{"compound": "Al4 As1 In4 P3 Sb4", "space_group": "R3m, rhombohedral", "method": "DFT (PBE)", "volume of the conventional unit cell (hexagonal axes) [Å³]": 1374, "number of formula units Z": 3}
{"compound": "Cd1 N2 Ti1", "space_group": "P3m1, trigonal", "method": "PET-OMat-S (machine-learned potential)", "unit cell volume [Å³]": 49.52, "number of atoms in the cell": 4}
{"compound": "Ag1 Ga1 Sn7", "space_group": "P-43m, cubic", "method": "r²SCAN+rVV10", "cell volume V [Å³]": 274.3, "number of atoms in the cell": 9, "volume per atom [Å³]": 30.48}
{"compound": "Al6 As1 N2 P3", "space_group": "P3m1, trigonal", "method": "PET-OMat-S (machine-learned potential)", "unit-cell volume (Z = 1) [Å³]": 210.6}
{"compound": "C5 Si1", "space_group": "P3m1, trigonal", "method": "DFT (PBE)", "unit-cell volume [Å³]": 43.84, "number of atoms in the cell": 6, "volume per atom [Å³]": 7.306}
{"compound": "Na2ZnSnTe4", "space_group": "I-4", "method": "PET-OMat-S (machine-learned potential)", "cell volume V [Å³]": 597.0, "number of formula units Z": 2}
{"compound": "calcium silicon nitride", "space_group": "Cc, monoclinic", "method": "DFT (r2SCAN)", "volume of the unit cell (48 atoms) [Å³]": 584.6, "volume per atom [Å³]": 12.18}
{"compound": "Cd1 Pt2 Sr2", "space_group": "Immm, orthorhombic", "method": "PET-OMAD-S (machine-learned potential)", "unit cell volume (Z = 2) [Å³]": 241.3, "volume per atom [Å³]": 24.13}
{"compound": "ordered Ba0.5Ca0.5O2", "space_group": "Pca21, orthorhombic", "method": "DFT (r2SCAN)", "cell volume [Å³]": 357.8, "number of atoms in the cell": 24, "volume per atom [Å³]": 14.91}
{"compound": "As3 Ge1 Hf2", "space_group": "P-4m2, tetragonal", "method": "LAK", "unit cell volume [Å³]": 114.6, "number of formula units Z": 1}
{"compound": "Ru2PtAl3", "space_group": "P4/mmm", "method": "PET-OMat-S (machine-learned potential)", "volume of the conventional unit cell [Å³]": 83.08, "number of formula units Z": 1}
{"compound": "Co3 Ni1 Si4", "space_group": "R3, rhombohedral", "method": "DFT (LDA)", "cell volume (hexagonal axes, Z = 3) [Å³]": 249.6}
{"compound": "Fe1 Nd1 Ni4", "space_group": "P-6m2, hexagonal", "method": "DFT (PBEsol)", "cell volume (Z = 1) [Å³]": 80.54}
{"compound": "CrAg3Te4", "space_group": "P-43m", "method": "DFT (PBEsol)", "unit cell volume [Å³]": 253.4, "number of atoms in the cell": 8}
{"compound": "molybdenum diboride", "space_group": "P63/mmc, hexagonal", "method": "DFT (r2SCAN)", "conventional cell volume (Z = 4) [Å³]": 109.7, "volume per atom [Å³]": 9.144}
{"compound": "Hg1 S8 Sb4", "space_group": "C2/c, monoclinic", "method": "AM05", "unit cell volume [Å³]": 2494, "number of formula units Z": 8}
{"compound": "WMoSi", "space_group": "Pmmn", "method": "DFT (PBEsol)", "conventional cell volume [Å³]": 88.08, "number of atoms in the cell": 6, "volume per atom [Å³]": 14.68}
{"compound": "La2 Zn17", "space_group": "R-3m, rhombohedral", "method": "SevenNet-0 (machine-learned potential)", "volume of the conventional unit cell (hexagonal axes) [Å³]": 967.9, "number of atoms in the cell": 57}
{"compound": "BaLa2O2", "space_group": "I4/mmm", "method": "MACE-MPA-0 (machine-learned potential)", "unit cell volume (10 atoms) [Å³]": 335.6}
{"compound": "Ti1 W7", "space_group": "R-3m, rhombohedral", "method": "optB86b-vdW", "unit cell volume (hexagonal axes, 24 atoms) [Å³]": 379.0}
{"compound": "Bi2 Cs1 K1 Zn2", "space_group": "P-3m1, trigonal", "method": "PBEsol+D3", "cell volume V (6 atoms) [Å³]": 208.1, "volume per atom [Å³]": 34.68}
{"compound": "Al1 As1 C2 Hf4", "space_group": "P-6m2, hexagonal", "method": "DFT (r2SCAN)", "conventional cell volume [Å³]": 129.1, "number of formula units Z": 1}
{"compound": "Ba2 Fe1 N3", "space_group": "Cmce, orthorhombic", "method": "DFT (r2SCAN)", "cell volume V [Å³]": 858.2, "number of formula units Z": 8}
{"compound": "AlPtNi12Cu2", "space_group": "I4/mmm", "method": "DFT (r2SCAN)", "volume of the unit cell (Z = 2) [Å³]": 354.0}